DFT results

With HSE06, we obtain for Bi1 In1 S2 [P4/nmm] a calculated least direct gap of 1.08 eV, a calculated band gap with spin-orbit coupling of 0.34 eV, a density of 5.93 g/cm³ and an energy above competing phases of 204 meV/atom.
Calculations on Ge1 La2 Mo1 O8 [I-4] with r2SCAN yield an electron Frohlich coupling of 5.79, a hole Frohlich coupling of 6.41 and a mean longitudinal polar phonon of 56 meV.
Calculations on Cd2SeTe(110) covered by Pt with r²SCAN with HSE06 band edges (remark: this method failed a lab check: a barrier's change between two contacts on one III–V crystal; this method failed a lab check: a barrier's change between two nitrides or other such compounds on Si or Ge) yield an electron barrier of -0.120 eV and a hole barrier of 1.22 eV.
Calculations on Fe4N(111) deposited on hexagonal MoS2(0001) with r²SCAN+rVV10 yield a shortest distance across of 2.30 Å and an interface dipole of -0.30 eV.
With Boltzmann equation in r²SCAN, we obtain for Al1 Ga1 N2 [P3m1] a share of the lattice thermal conductivity that is tunnelling between modes at 300 K by the Boltzmann equation in r2SCAN of 0.00 %, a ratio of the best direction's lattice thermal conductivity to the worst's at 300 K by the Boltzmann equation in r2SCAN of 1.60, a lattice thermal conductivity in its worst direction at 300 K by the Boltzmann equation in r2SCAN of 133.08 W/(m K), a mean width of the phonons, as a share of their frequency, at 300 K by the Boltzmann equation in r2SCAN of 0.30 % and a mean lattice thermal conductivity in r2SCAN at 300 K of 186.59 W/(m K).
With r²SCAN+rVV10, we obtain for RhSi(110) deposited on ZnCl2(010) (remark: this method failed a lab check: work of separation) a work of separation of 0.61 J/m².
Calculations on Nb4 Ta5 V1 [P4/mmm] with r2SCAN yield an electrons per atom (filled shells, Ta 5d) of 4.0, a band centre from the Fermi level (filled shells, Ta 5d) of -1.73 eV, an electrons per atom (filled shells, Nb 4d) of 4.3, a band centre from the Fermi level (filled shells, Nb 4d) of -1.72 eV, an electrons per atom (filled shells, V 3d) of 3.8 and a band centre from the Fermi level (filled shells, V 3d) of -1.62 eV.
Calculations on Sr2SF2 [P-3m1] with r2SCAN yield an elastic constant (C11) of 99.8 GPa, an elastic constant (C12) of 36.6 GPa, an elastic constant (C13) of 42.9 GPa, an elastic constant (C33) of 112 GPa, an elastic constant (C44) of 39.9 GPa and an elastic constant (C14) of -2.9 GPa.
Calculations on NaZnAl [Pnma] with PBEsol yield an energy of formation of 0.03 eV/atom.
Calculations on Co2 Ga3 V1 [P4/mmm] with r2SCAN (remark: The state that began with all its spins parallel has moments of quite other sizes and reversed spins on V, and lies 45 meV per spin above this order in r2SCAN, which is far less than spins in those directions do in the model. So its spins don't follow the model, and none of these values can be relied on) yield a Neel temperature of 981 K, a mean field temperature of 1480 K, a Curie Weiss temperature of -991 K, a magnon bandwidth of 606 meV and a slowest magnon speed of 120 km/s.
Calculations on Sc2Co5CuB2 [P4/mbm] with r2SCAN yield a states at the Fermi level per eV per atom of its element (Sc 3d) of 0.32, a states at the Fermi level per eV per atom of its element (Co 3d) of 0.52, a states at the Fermi level per eV per atom of its element (Cu 3d) of 0.25 and a states at the Fermi level per eV per atom of its element (B 2p) of 0.18.
Calculations on F6 Mo1 V1 [R-3] (600 K) with r²SCAN+U yield a lattice thermal conductivity of 4.7 W/(m K), an isotopically pure lattice thermal conductivity of 4.7 W/(m K), a lattice thermal conductivity in 100 nm grains of 3.9 W/(m K), a lattice thermal diffusivity of 1.6 mm²/s, an isochoric heat capacity of 2.98 MJ/(m³ K) and a heat capacity weighted anharmonic linewidth percent of frequency of 5.5.
Calculations on Ge3 O2 Se4 [P1] with DD-r²SCANH yield a calculated band gap of 2.56 eV.
Calculations on amorphous Co73B22Sc5 with r2SCAN (remark: a learned potential made the glass) yield a harmonic heat capacity (500 K) of 0.492 J/(g K) and a harmonic heat capacity (600 K) of 0.501 J/(g K).
Calculations on 4H-Au [P63/mmc] with PBEsol + spin-orbit coupling yield a highest phonon energy of 19 meV.
Calculations on Al5 As3 S3 [Pmm2] (600 K) with r2SCAN yield a lattice thermal conductivity within one 100 nm grain (a) of 8.3 W/(m K), a lattice thermal conductivity within one 100 nm grain (b) of 2.8 W/(m K) and a lattice thermal conductivity within one 100 nm grain (c) of 4.2 W/(m K).
With r2SCAN, we obtain for MgCoGaO4 [Imma] a density of 5.329 g/cm³, a mean distance to the nearest neighbour of 1.892 Å, a lattice constant a of 5.721 Å, a lattice constant b of 5.789 Å, a lattice constant c of 8.165 Å and a mean distance from the Co site to its 6 nearest neighbours of 1.939 Å.
Calculations on Br4 I2 Pu1 Rb2 [C2/m] with r²SCAN+rVV10 yield a sizes of spin moments (with spin-orbit coupling, Pu) of 3.86 μB.
Calculations on Fe6 Ge4 Sc1 [R-3m] with r2SCAN yield a mean on site force constant (Sc) of 131 N/m, a mean on site force constant (Fe) of 141 N/m and a mean on site force constant (Ge) of 150 N/m.
Calculations on TiVWCr [F-43m] with r2SCAN yield a log moment slope with log volume of 5.02 and a hydrostatic bulk modulus of 182 GPa.
Calculations on Pd replacing In in orthorhombic AgInS2 with the study of a defect (r²SCAN, against HSE06's band edges) yield a defect's formation energy in mid-gap, under the growth that favours it of 1.66 eV.
Calculations on Al1 Na2 Ni1 O4 [P2/m] with r²SCAN+U yield an energy above hull of 25 meV/atom and a density of 4.22 g/cm³.
With r2SCAN, we obtain for YCoRh [Imma] a site moments (Y) of -0.15 μB, a site moments (Co) of 1.87 μB and a site moments (Rh) of 0.36 μB.
Calculations on Au1 La1 Sb2 Zn1 [P3m1] with r2SCAN yield an energy of formation of -0.69 eV/atom.
Calculations on Zn substituting for Ni in Zr4NiGa [I422] (1 in 4) with PBEsol yield a substitution energy of 0.38 eV.
Calculations on MnCoAs2 [Pmc21] with r2SCAN yield a states at the Fermi level of 0.52 per eV per atom.
Calculations on Al2 In1 Sc2 [Cmmm] with r2SCAN yield an absorption of a small sphere in water (400 to 700 nm) of 14 μm²/μm³ and an absorption of a small sphere in water (700 to 1350 nm) of 5.2 μm²/μm³.
Calculations on amorphous Ta50Bi30Ti20 oxide with r²SCAN+rVV10 (remark: a learned potential made the glass; this method failed its lab check; its conductivities tend to be low) yield a Allen-Feldman thermal conductivity (600 K) of 0.788 W/(m K).
Calculations on Co2 Hf3 Si3 [Cmcm] with PBEsol+DMFT at 600 K with a fixed double counting yield a magnetic ions' share of the states at the poorer edge of the gap by DMFT, taken as 0 if there is no gap or a wide band sets it of 0.00 %.
With r2SCAN, we obtain for Ba5 Co5 O14 [P-3m1] a largest atomic moment of 2.78 μB, a magnetisation of 0.39 T and a lead of parallel spins over the best other order of 1 meV per magnetic atom.
Calculations on Al1 La6 Ni2 [Immm] with r2SCAN yield a plasma frequency of 1.98 eV, a rms Fermi velocity of 2.38 ×10⁵ m/s, a resistivity times mean free path of 32.1 ×10⁻¹⁶ Ω m², a lowest plasma frequency of 1.79 eV, a highest plasma frequency of 2.08 eV and a resistivity times mean free path along best axis of 29.4 ×10⁻¹⁶ Ω m².
Calculations on As2 Li3 Na3 [P-3m1] with r2SCAN yield an energy of formation of -0.68 eV/atom.